{"compound": "AlSiCN", "space_group": "Pmn2_1", "method": "HSE06 with spin-orbit coupling", "spin splitting at the bottom of the conduction band with the HSE06 hybrid functional [meV]": 2, "HSE06 band gap including spin-orbit coupling [eV]": 3.99, "VB-edge spin splitting Δ_v from HSE06 [meV]": 0.000, "linear spin-splitting coefficient at the valence band maximum (HSE06) [eV Å]": 0.00, "HSE06+SOC band gap indirectness (E_dir − E_g) [eV]": 0.75, "valence-band-edge valley splitting calculated with HSE06 [meV]": 0.000}
{"compound": "Tl4PbO3", "space_group": "Cm", "method": "HSE06 with spin-orbit coupling", "spin splitting at the bottom of the conduction band with the HSE06 hybrid functional [meV]": 3, "linear spin-splitting coefficient at the conduction band minimum (HSE06) [eV Å]": 0.32, "Rashba-like share of the spin pattern at the bottom of the conduction band (HSE06 hybrid functional) [%]": 50, "HSE06 single-axis weight of the spin polarisation at the bottom of the conduction band [%]": 96, "overall weight of one spin axis in the CB-edge spin texture with the HSE06 hybrid functional [%]": 85, "valence-band-edge valley splitting calculated with HSE06 [meV]": 0.000}